Simulation summary

lead(II) oxide (PbO) (R3m) was studied in r2SCAN+rVV10, where its unit-cell volume (hexagonal axes) equals 110.0 Å³, its number of formula units Z equals 3 and its volume per atom equals 18.34 Å³.

intermetallic Fe4Ni3Pt (I4/mmm) was studied in PBEsol, where its unit-cell volume (Z = 2) equals 184.3 Å³.

Within optB86b-vdW, the titanium niobium aluminum carbide Ti3Nb3Al2C4 (P-3m1) is found to have a unit-cell volume (Z = 1) of 157.3 Å³.

Within BEEF-vdW, Mg2NiO4 (Imma) is found to have a unit-cell volume (28 atoms) of 294.9 Å³.

Within r2SCAN, SrPt2Cu3 (P6/mmm) is found to have a unit-cell volume (6 atoms) of 101.5 Å³.

GaAlGeO5 (C2/c) was studied in HSE06, where its unit-cell volume equals 352.0 Å³, its number of atoms in the cell equals 32 and its volume per atom equals 11.00 Å³.

Within PET-OMat-S (machine-learned potential), CaTiPt6 (P4/mmm) is found to have a unit-cell volume of 130.0 Å³ and a number of atoms in the cell of 8.

Within PET-MAD-S 1.6 (machine-learned potential), NaAsNI (R3m) is found to have a unit-cell volume (hexagonal axes, Z = 3) of 237.1 Å³.

the cesium scandium sulfide CsScS2 (P63/mmc) was studied in PET-OMAD-S (machine-learned potential), where its unit-cell volume equals 197.9 Å³, its number of atoms in the cell equals 8 and its volume per atom equals 24.74 Å³.

the strontium palladium selenide SrPdSe2 (Cmcm) was studied in SevenNet-0 (machine-learned potential), where its unit-cell volume (Z = 4) equals 419.1 Å³.

intermetallic Li2PrPb6 (I4/mmm) was studied in r2SCAN, where its unit-cell volume (18 atoms) equals 496.8 Å³.

intermetallic Ti2CrFe2Ga (C2/m) was studied in r2SCAN, where its unit-cell volume equals 163.7 Å³, its number of formula units Z equals 2 and its volume per atom equals 13.64 Å³.